1. tantalum dioxide (P3̄m1, #164): r²SCAN+D3(BJ) unit cell volume 37.40 Å³, number of formula units Z 1
2. Ba3 P4 (Fdd2, #43): r2SCAN unit cell volume 1702 Å³, number of formula units Z 8
3. A15 V₃Pb (Pm3̄n, #223): PBE unit cell volume (Z = 2) 126.5 Å³, volume per atom 15.82 Å³
4. O8 S1 Se1 Te2 (Cm, #8): PBEsol unit cell volume 364.4 Å³, number of formula units Z 2
5. Hg1 Pb3 S2 Se2 (R3m, #160): r²SCAN+SOC unit cell volume (hexagonal axes, 24 atoms) 645.5 Å³
6. H1 N1 Nb2 (P6₃/mmc, #194): r2SCAN unit cell volume 83.44 Å³, number of atoms in the cell 8
7. Ba2Lu2O5 (P4/mmm): PBEsol+D3(BJ) unit cell volume (9 atoms) 149.3 Å³
8. Al1 Ga2 In1 N2 P2 (P2, #3): r2SCAN unit cell volume 131.1 Å³, number of formula units Z 1, volume per atom 16.38 Å³
9. B12 H10 O24 Zn1 (P2₁/c, #14): optB86b-vdW unit cell volume 835.7 Å³, number of atoms in the cell 94
10. Ge4 Hf1 Ta6 Zr1 (Amm2, #38): PET-OMat-S (machine-learned potential) unit cell volume 430.6 Å³, number of formula units Z 2, volume per atom 17.94 Å³
11. O9 Rb1 Ta1 V3 (Pmn2₁, #31): PBE+U unit cell volume 372.1 Å³, number of formula units Z 2
12. C1 Si2 (Imma, #74): PET-OMat-S (machine-learned potential) unit cell volume 150.3 Å³, number of atoms in the cell 12, volume per atom 12.53 Å³
13. Fe2SiO4 (Pnma): HSE06 unit cell volume (Z = 4) 307.7 Å³, volume per atom 10.99 Å³
14. RbO4Cl (I-42m): MACE-MPA-0 (machine-learned potential) unit cell volume 240.5 Å³, number of atoms in the cell 12
15. ordered Ga₀.₄Al₀.₆ (C2/m, #12): PET-MAD-S 1.6 (machine-learned potential) unit cell volume 163.1 Å³, number of atoms in the cell 10
16. As1 Co1 Mo1 (Pnma, #62): r2SCAN unit cell volume 159.4 Å³, number of atoms in the cell 12